First-principles data

Compound  Symmetry  Functional  Remark  Result
Ba4Nb2O9  P321  DFT (r2SCAN)  -  cell volume 777.1 Å³; number of formula units Z 3
HfZrS2Se2  P1  rVV10  -  cell volume 146.3 Å³; number of atoms in the cell 6
Hf4Al  I4/m  optB88-vdW  -  cell volume (10 atoms) 207.9 Å³
Hf4SiC2  Cmcm  DFT (r2SCAN)  -  cell volume (Z = 4) 431.8 Å³; volume per atom 15.42 Å³
Sc3Ga  Pm-3m  DFT-PBEsol  -  cell volume (Z = 1) 80.71 Å³
ZrTiO2  P-6  DFT (r2SCAN)  -  cell volume 137.8 Å³; number of formula units Z 3
YRuSiH  P4/nmm  DFT (r2SCAN)  -  cell volume 119.4 Å³; number of formula units Z 2; volume per atom 14.93 Å³
TmPtScO5  Cm  DFT (r2SCAN)  -  cell volume 1532 Å³; number of atoms in the cell 128; volume per atom 11.97 Å³
AlB5Sb6  Amm2  vdW-DF  doubtful: it relaxed to a cell whose proportions differ from the given one's by over 8%  cell volume (Z = 2) 658.4 Å³
LiCoNiGe  F-43m  DFT-PBEsol  -  cell volume (16 atoms) 171.6 Å³; volume per atom 10.72 Å³
Rb2Te5  C2/m  r²SCAN+rVV10  -  cell volume 544.0 Å³; number of formula units Z 2
CsKI2  P4/mmm  DFT-PBE  -  cell volume 217.6 Å³; number of formula units Z 1